Simulation summary

TiN; GGA-PBEsol; cell volume V: 74.30 Å³; number of atoms in the cell: 8; volume per atom: 9.287 Å³
Ag in R-3m; GGA-PBEsol; cell volume V (hexagonal axes, 9 atoms): 150.5 Å³
ordered In0.75Ga0.25Te0.25Se0.75 in P3m1; PBE+D3(BJ); cell volume V: 233.3 Å³; number of atoms in the cell: 8
Ni5AgSe in P4/mmm; r²SCAN; cell volume V (7 atoms): 88.68 Å³
ErWB2 in Pnma; GGA-PBE; cell volume V (16 atoms): 207.8 Å³
Ca3Hf2Ge in Pm; r²SCAN; cell volume V (72 atoms): 2169 Å³; volume per atom: 30.13 Å³
Sr8InN4 in R-3m; r²SCAN; cell volume V (hexagonal axes, Z = 3): 1222 Å³
Mn2Cu3Ge in P6_3/mmc; GGA-PBEsol (remark: not the ground state); cell volume V (Z = 2): 154.0 Å³